With r²SCAN, we obtain for orthorhombic Mg3PdPt (Cmcm, orthorhombic) an absorption of a small sphere in water (400 to 700 nm) of 27 μm²/μm³ and an absorption of a small sphere in water (700 to 1350 nm) of 2.7 μm²/μm³.
Calculations on YZnGe (P63/mmc) with r²SCAN yield a superconducting temperature at other mu star (0.10) of 0.00 K and a superconducting temperature at other mu star (0.16) of 0.00 K.
Calculations on orthorhombic ordered Sn0.5Ge0.125Si0.375 (Pmm2, orthorhombic) with PBEsol yield a lowest optical phonon at the zone centre (negative if imaginary) of 38.62 cm⁻¹.
Calculations on trigonal NiWTe (P3m1, trigonal) with BEEF-vdW yield a lowest optical phonon at the zone centre (negative if imaginary) of 99.94 cm⁻¹.
Calculations on TaV2 Laves phase (Fd-3m, cubic) with optB86b-vdW yield an elastic constant C33 of 264 GPa, an elastic constant C44 of 30.3 GPa and an elastic constant C66 of 30.3 GPa.
Calculations on a missing tellurium atom (VTe) in orthorhombic Cu2CdGeTe2Se2 (Fmm2, orthorhombic) (in the growth that favours it most) with r2SCAN+rVV10 with HSE06 band edges (remark: further charges may be stable) yield a formation energy with Fermi level in mid gap of 1.48 eV.
Calculations on TiPN3 (P-1) with r²SCAN yield an elastic constant (C45) of 3.1 GPa, an elastic constant (C46) of 1.8 GPa and an elastic constant (C56) of -0.1 GPa.
Calculations on a hexagonal InSn(11-20) slab (P-6m2, hexagonal) (14.6 Å film) with HSE12 yield a theoretical band gap of 0.00 eV. In the lab, bulk InSn (phase not stated) shows a band gap of 0 eV (a metal, no gap).
With PBEsol, we obtain for rhombohedral V7Co6 (R-3m, rhombohedral) a lowest optical phonon at the zone centre (negative if imaginary) of 106.1 cm⁻¹.
Calculations on triclinic Al3InN2PAs (P1, triclinic) with PBEsol yield a volume of 16.2 Å³/atom.
Calculations on Ta12Os3Ir (I4/mmm) with vdW-DF-cx yield a density of states within about 0.4 eV of the Fermi level of 0.575 states/eV per atom.
With r2SCAN+rVV10 shifted to the HSE06 gap, we obtain for tetragonal RbLi2TeI (I4mm, tetragonal) an onset of direct absorption at 1 per μm of 3.69 eV, a theoretical onset above band gap of 0.20 eV, an onset of direct absorption at 10 per μm of 4.54 eV, a direct absorption at 589 nm of 0.00 per μm and an efficiency of an ideal solar cell 0.5 μm thick by direct absorption of 0.6 %.
Calculations on monoclinic La3AsNS (P2_1/m, monoclinic) with r2SCAN+rVV10 yield a unscreened plasma energy of free electrons of 2.18 eV, a least unscreened plasma energy over polarisations of 1.79 eV, a lowest plasmon of 12.24 eV, a sunlight absorbed by an opaque piece of 73 %, a daylight through a 10 nm film of 59 % and a width of hyperbolic range of 0.00 eV.
Calculations on orthorhombic Ca2La (Cmcm, orthorhombic) with r²SCAN (remark: metallic, and in good metals electrons carry most of the heat) yield a bulk over shear modulus of 1.71, a longitudinal sound speed of 3.45 km/s, a transverse sound speed of 1.98 km/s, a mean sound speed of 2.20 km/s, a Debye temperature of 189 K and a minimum lattice thermal conductivity of 0.35 W/(m K).
Calculations on orthorhombic ZrCuAl2 (Cmcm, orthorhombic) with MS2 (remark: doubtful: it includes the strain energy of another functional's geometry) yield a formation energy of -0.43 eV/atom.
With r²SCAN, we obtain for orthorhombic Ba4TbSbO8 (Cmmm, orthorhombic) a volume of 17.2 Å³/atom.
With r2SCAN+U, we obtain for rhombohedral PbCo2SbO6 (R3, rhombohedral) an energy above hull of 64 meV/atom, a density of 6.56 g/cm³ and a formation energy with spin-orbit coupling of -1.366 eV/atom.
With LDA, we obtain for hexagonal Ti2CuAl3 (P6_3/mmc, hexagonal) a density of states within about 0.4 eV of the Fermi level of 0.849 states/eV per atom, a spin polarisation near the Fermi level of -2.08 % and a largest spin moment on one atom of 0.123 μB.
Calculations on Ni2AuAl4 (R-3m) with LDA (remark: doubtful: it includes the strain energy of another functional's geometry) yield a formation energy of -0.43 eV/atom.
Calculations on rhombohedral Er4YAl15 (R-3m, rhombohedral) with r²SCAN yield a shear modulus of 66.7 GPa, a Young's modulus of 158 GPa, a Poisson ratio of 0.18, a density of 5.13 g/cm³, a hydrostatic bulk modulus of 82.4 GPa and a universal anisotropy index of 0.12.
Calculations on antisite zinc on the mercury sublattice (ZnHg) in monoclinic ordered Hg0.5Zn0.5S (Cm, monoclinic) (site 2a at 0 0 0, in the growth that favours it most) with r2SCAN with HSE06 band edges yield a formation energy with Fermi level at valence band top (charge +2) of 0.48 eV and a formation energy with Fermi level at valence band top (charge 0) of -0.03 eV.
With PBEsol, we obtain for W2SO5 (P4mm) a bulk modulus of 55 GPa.
Calculations on monoclinic K2CeSi6O15 (C2/c, monoclinic) with r²SCAN yield a shear modulus of 19.6 GPa, a Young's modulus of 51.5 GPa, a Poisson ratio of 0.31, a density of 3.08 g/cm³, a hydrostatic bulk modulus of 45.1 GPa and a universal anisotropy index of 3.9.
Calculations on triclinic C5H11Cl2O3V (P-1, triclinic) with r2SCAN+rVV10 yield an electrons per atom (filled shells, V 3d) of 3.1, a band centre from the valence band top (filled shells, V 3d) of -3.05 eV, an electrons per atom (filled shells, H 1s) of 0.7, a band centre from the valence band top (filled shells, H 1s) of -4.38 eV, an electrons per atom (filled shells, C 2p) of 3.0 and a band centre from the valence band top (filled shells, C 2p) of -3.94 eV.
Calculations on monoclinic WO3 (P2_1/c, monoclinic) with r²SCAN yield a highest mode slope of -0.7 cm-1/GPa, a highest mode Gruneisen parameter of -0.03, a least Gruneisen parameter of modes from 50 cm-1 of -2.2 and a bulk modulus of 40 GPa.
With r2SCAN+rVV10 shifted to the HSE06 gap, we obtain for monoclinic HgH2S (C2/m, monoclinic) a theoretical onset above band gap of 0.92 eV, an onset of direct absorption at 10 per μm of 2.57 eV, a direct absorption at 589 nm of 0.084 per μm and an efficiency of an ideal solar cell 0.5 μm thick by direct absorption of 8.4 %.
Calculations on Y2Ga2Al3 (C2/m) with r²SCAN yield a colour CIELAB (L*) of 81, a colour CIELAB (a*) of 0.00, a colour CIELAB (b*) of 1 and a colour CIELAB (C*) of 1.
Calculations on orthorhombic YSi3 (Cmcm, orthorhombic) with r²SCAN yield a mean Bader basin volume (Y) of 15.0 Å³ and a mean Bader basin volume (Si) of 20.4 Å³.
Calculations on monoclinic AuGa (P2_1/m, monoclinic) (on the lattice of AuAl) with PBEsol yield a bulk modulus of 124 GPa.
Calculations on a neutral missing sulfur atom (VS) in orthorhombic La2OS2 (Ibam, orthorhombic) (30-atom cell, from the pure elements) with PBEsol yield a formation energy of 3.65 eV.
Calculations on trigonal ordered Ga0.75Al0.25P0.25As0.75 (P3m1, trigonal) (+2% biaxial strain in the (0001) plane) with PBE0 yield a theoretical band gap of 2.01 eV.
Calculations on zinc-blende MgSe (-2.25% biaxial strain in the (110) plane) with PET-MAD-S 1.6 (machine-learned potential) yield a mean lattice thermal conductivity at 300 K of 23.05 W/(m K) and a mean lattice thermal conductivity at 300 K with a single isotope of each element of 25.23 W/(m K).